DFT results

Crystal	Symmetry	Case	Theory	Remark	Result	experiment
zincblende AlAs	F-43m, no. 216	Te dopant on an As site next to an Al monovacancy	hybrid DFT (HSE06)	shallow levels aren't counted	highest thermodynamically stable charge state 1 e; minimum stable charge -2 e	-
rhombohedral InCuSe2	R-3m, no. 166	-	DFT (PBEsol)	-	calculated band-gap energy 0.00 eV	InCuSe2 (phase not stated): band gap 1.04 eV (bulk material)
orthorhombic Cu6Sc5Y	Immm, no. 71	-	DFT (r2SCAN)	-	electronic density of states at the Fermi level N(EF) 0.63 per eV per atom	-
Ba3InBi3	Cmce	-	r2SCAN+rVV10	-	mean atoms-in-molecules (AIM) basin volume for Ba 32.1 Å3; mean atoms-in-molecules (AIM) basin volume for In 25.1 Å3; mean atoms-in-molecules (AIM) basin volume for Bi 57.3 Å3	-
rhombohedral NaSr3Be3B3O9F4	R3m, no. 160	-	DFT (r2SCAN)	-	highest LO frequency of the IR-active modes 1384 cm^-1	-
Rh2O3(II)-type Ga2O3	-	O interstitial, at the allowed chemical potentials that minimize its formation energy	r2SCAN with HSE06 band edges	-	formation energy with the Fermi level at midgap 4.24 eV	-
zincblende Si0.5Ge0.5	F-43m, no. 216	Ge monovacancy next to H in an interstitial position, ordered alloy structure	hybrid DFT (HSE06)	v_Ge–H_i(0) can rearrange into a lower defect; v_Ge(-1) can rearrange into a lower defect	binding energy for V_Ge[-1] + H_i[+1] ⇌ (V_Ge–H_i)[0] (> 0 is attractive) 2.29 eV	-
wurtzite InAs	P63mc	Mg on In's site, in the growth that favours it most	r2SCAN+rVV10 with HSE06 band edges	-	formation energy at the VBM for charge state 0 0.72 eV; formation energy at the VBM for charge state -1 0.76 eV	-
monoclinic V2P3O10	P21/m, no. 11	-	r2SCAN+U	-	paramagnetic Curie–Weiss temperature 451 K	-
CaY3Zr2N6	C2/m	-	DFT (r2SCAN)	-	interband ε2 at 3 eV 4.3; interband ε2 at 5 eV 4.6	-
orthorhombic Sc3Se	Cmcm, no. 63	-	DFT (r2SCAN)	-	free-carrier plasma frequency 2.28 eV; root-mean-square Fermi velocity 2.48 ×10⁵ m/s; ρ0 × λ 24.5 ×10⁻¹⁶ Ω m²; ωp,min 0.99 eV; maximum Drude plasma frequency 2.97 eV; ρλ product along the best axis 15.2 ×10⁻¹⁶ Ω m²	-
monoclinic La5O2NS4	C2/m, no. 12	-	GW (G0W0@r2SCAN)	-	calculated band-gap energy 2.41 eV	-
rhombohedral PmSI	R-3m, no. 166	-	r2SCAN+rVV10	-	mean atomic volume 33.2 Å^3/atom	-
tetragonal GaPt6Co	P4/mmm, no. 123	-	DFT (r2SCAN)	-	N_3d(EF) of Co in states/(eV·Co atom) 0.48; N_5d(EF) of Pt in states/(eV·Pt atom) 0.84; N_4s(EF) of Ga in states/(eV·Ga atom) 0.066; N_4p(EF) of Ga in states/(eV·Ga atom) 0.10	-
hexagonal VMnRbO4	P63, no. 173	-	r2SCAN+rVV10	-	bulk modulus B0 37 GPa	-
tetragonal Co2HoSi2	I4/mmm, no. 139	-	DFT (r2SCAN)	-	N_5d(EF) of Ho in states/(eV·Ho atom) 0.44; N_3d(EF) of Co in states/(eV·Co atom) 0.56; N_3p(EF) of Si in states/(eV·Si atom) 0.17	-